{"formula": "LaCa2SbO6", "sg": "#14", "xc": "DFT (r2SCAN)", "volume of the unit cell [Å³]": 280.0, "number of atoms in the cell": 20, "volume per atom [Å³]": 14.00}
{"formula": "Al3Cu2CoTaScLi", "sg": "#6", "xc": "DFT (r2SCAN)", "unit cell volume (9 atoms) [Å³]": 135.3}
{"formula": "CoLi6Cl8", "sg": "#225", "xc": "SevenNet-0 (machine-learned potential)", "volume of the unit cell [Å³]": 1095, "number of formula units Z": 4, "volume per atom [Å³]": 18.25}
{"formula": "Ni2AsP", "sg": "P21/c", "xc": "DFT (r2SCAN)", "cell volume [Å³]": 213.9, "number of formula units Z": 4, "volume per atom [Å³]": 13.37}
{"formula": "MnZn6O8", "sg": "#225", "xc": "DFT (r2SCAN)", "unit cell volume (Z = 4) [Å³]": 610.0}
{"formula": "PtNbGe", "sg": "#62", "xc": "DFT-PBEsol", "unit cell volume [Å³]": 188.8, "number of formula units Z": 4}
{"formula": "L12 GaFe3", "xc": "SevenNet-0 (machine-learned potential)", "cell volume [Å³]": 48.95, "number of formula units Z": 1, "volume per atom [Å³]": 12.24}
{"formula": "RhAl", "sg": "#12", "xc": "DFT-PBEsol", "unit cell volume (Z = 10) [Å³]": 294.8}
{"formula": "Bi2Sc2K2S", "sg": "#139", "xc": "r2SCAN+rVV10", "unit cell volume [Å³]": 433.0, "number of atoms in the cell": 14}
{"formula": "wurtzite GaP", "sg": "#186", "xc": "GFN1-xTB (tight binding)", "conventional cell volume [Å³]": 90.16, "number of formula units Z": 2, "volume per atom [Å³]": 22.54}
{"formula": "WOF4", "sg": "#2", "xc": "r2SCAN+D4", "volume of the unit cell [Å³]": 337.9, "number of formula units Z": 4}
{"formula": "YSmNa2Te4", "sg": "#10", "xc": "r2SCAN+rVV10", "cell volume [Å³]": 252.6, "number of formula units Z": 1}